Simulation summary

According to DFT-LDA, monoclinic B2S3 (space group P21/c) has a lattice constant a of 3.834 Å, a lattice constant b of 10.573 Å, a lattice constant c of 18.303 Å and a cell angle β of 98.70 degrees.
According to r2SCAN meta-GGA, CaMg3Pd4 (space group P4/mmm) has a resistivity times mean free path along worst axis of 27.5 ×10⁻¹⁶ Ω m².
According to r2SCAN meta-GGA, cesium manganese selenide (Cs2Mn3Se4) (space group Ibam) has a Curie Weiss temperature of -1300 K.
At the GGA-PBEsol level, the (110) face of magnesium hafnium oxide (Mg2HfO4) (space group C2/m) (12.6-Å-thick slab) shows a surface ionization energy of 5.62 eV.
According to r2SCAN+U+rVV10, rubidium thallium vanadium bromide (RbTl2VBr6) (space group R-3) has a nearest neighbours (V–Br) of 2.55 Å, a nearest neighbours (Rb–Br) of 3.30 Å and a nearest neighbours (Tl–Br) of 3.30 Å.
According to r2SCAN meta-GGA, Cs4CdZnSn2 (space group C2/m) has a hole mass (along b) of 0.79 m_e, a hole mass (at 4° from c) of 1.8 m_e and a hole mass (at 4° from the normal to the bc plane) of 2.4 m_e.
At the r2SCAN meta-GGA level, 2H-CuScO2 (space group P63/mmc) shows an electronic permittivity of 5.50, an ionic permittivity of 6.99, a refractive index of 2.35, a birefringence of 0.189, a reflectance below the gap of 0.162 and an electronic polarisability of 7.28 Å³ per formula unit.
According to r2SCAN meta-GGA, AgInGa5 (space group P4/mmm) (+1.2% biaxial strain in the (110) plane) (remark: doubtful) has an energy relative to the unstrained cell of -1.050 meV/atom.
According to r2SCAN meta-GGA, a randomly mixed alloy of Al2.5Ir1.5C3 (space group R-3m) (remark: The cell didn't keep the structure that is given, since its atoms lie 0.32 Å (rms) from their sites, so its values are those of a distorted form) has a volume of 12.0 Å³/atom.
According to HSE06 hybrid DFT, magnesium mercury zinc selenide (MgHg2Zn2Se5) (space group Imm2) has a lowest optical phonon at the zone centre (negative if imaginary) of 20.57 cm⁻¹.
At the HSE06 hybrid DFT level, MgSn2Bi (space group P21/m) shows a calculated band gap with spin-orbit coupling of 0.00 eV.
According to r2SCAN meta-GGA, LaMgRh (space group Pnma) has a mean Bader basin volume (La) of 23.6 Å³, a mean Bader basin volume (Mg) of 8.0 Å³ and a mean Bader basin volume (Rh) of 36.1 Å³.
According to GGA-PBEsol, InB2N3 (space group P3m1) has a lowest optical phonon at the zone centre (negative if imaginary) of 62.38 cm⁻¹.
At the r2SCAN meta-GGA level, the Zr-Fe-Ir compound Zr6Fe2Ir (space group Immm) shows a states at Fermi level with spin-orbit coupling of 0.81 per eV per atom and a cohesive energy with spin-orbit coupling of 5.68 eV/atom.
At the r2SCAN+U level, CoTeO4 (space group P21/c) shows a mean on site force constant (Co) of 177 N/m, a mean on site force constant (Te) of 676 N/m and a mean on site force constant (O) of 235 N/m.
According to GGA-PBEsol, Cd4Zn4S7Se (space group P3m1) has a hole mass (harmonic mean over directions) of 0.390 m_e, a shear modulus (Hill average) of 22.47 GPa, a Young's modulus (Hill average) of 60.51 GPa, an elastic constant C11 of 94.32 GPa and an elastic constant C12 of 50.18 GPa.
According to r2SCAN with HSE06 band edges, Sc vacancy in YSc3O6 (space group P21/m) (site 2e at 0.45 0.25 0.33) (remark: further charges may be stable) has an emission width at 300 K (electron capture at charge -2) of 0.67 eV.
According to r2SCAN+U, magnesium zinc vanadium oxide (Mg6ZnVO8) (space group P4/mmm) has an energy above hull of 53 meV/atom and a density of 4.27 g/cm³.
At the r2SCAN meta-GGA level, a sheet of NbSeTe (on the lattice of MoSeTe) (remark: doubtful) shows a work function of 4.95 eV.
According to r2SCAN+U, FePO4 (space group Cmcm) has a hole mass (along a) of 1.1 m_e, a hole mass (along b) of 3.1 m_e and a hole mass (along c) of 4.3 m_e.
At the r2SCAN meta-GGA level, W6Ni6C (space group Fd-3m) shows a plasma frequency of 2.08 eV, a rms Fermi velocity of 1.58 ×10⁵ m/s and a resistivity times mean free path of 19.7 ×10⁻¹⁶ Ω m².
According to r2SCAN meta-GGA, the Mn-Pd-Pt compound Mn2Pd3Pt3 (space group Pmmm) has a resistivity times mean free path along worst axis of 22.0 ×10⁻¹⁶ Ω m².
At the r2SCAN meta-GGA level, calcium magnesium platinum oxide (Ca2MgPtO6) (space group P21/c) shows an elastic constant (C46) of -0.9 GPa.
At the r2SCAN meta-GGA level, bismuth titanium oxide (Bi2TiO5) (space group Cmcm) shows a gap slope with pressure of -106 meV/GPa, a calculated gap slope with log volume of 7.36 eV, a calculated least direct gap slope with log volume of 6.61 eV and a hydrostatic bulk modulus of 69.2 GPa.
According to r2SCAN meta-GGA, the Au-Zn compound Au3Zn2 (space group Fdd2) has a bulk modulus of 137 GPa.
At the r2SCAN+rVV10 level, rubidium iron telluride (RbFe2Te3) (space group Cmcm) (remark: without LO-TO splitting) shows a highest zone-center phonon of 256 cm-1.
According to HSE06 hybrid DFT, the (010) face of InGa2As2Sb (space group Cm) (4.2-Å-thick slab) has a surface ionization energy of 5.46 eV.
At the r2SCAN meta-GGA level, ordered ScSe0.75S0.25 (space group Cmmm) shows a permittivity at 633 nm (ε1) of -5.4 and a permittivity at 633 nm (ε2) of 6.0.
According to r2SCAN+rVV10, KBi(C2O4)2·5H2O (space group Fdd2) has an electron mass (along c) of 4.6 m_e, an electron mass (along b) of 6.8 m_e and an electron mass (along a) of 23 m_e.
At the r2SCAN+rVV10 level, C18H14Cl2CoN2 (space group P2/c) shows a calculated least direct gap of 1.90 eV.
According to r2SCAN+rVV10, amorphous C22O10Si68 (ρ = 2.239 g/cm³) (remark: a learned potential made the glass; this method failed its lab check; its conductivities tend to be low) has a Allen-Feldman thermal conductivity at 300 K of 0.680 W/(m K) and a thermal diffusivity at 300 K of 0.401 mm²/s.
At the r2SCAN meta-GGA level, CeAgAsO (space group P4/nmm) shows a mean Bader basin volume (Ce) of 17.6 Å³, a mean Bader basin volume (Ag) of 18.0 Å³, a mean Bader basin volume (As) of 23.9 Å³ and a mean Bader basin volume (O) of 11.7 Å³.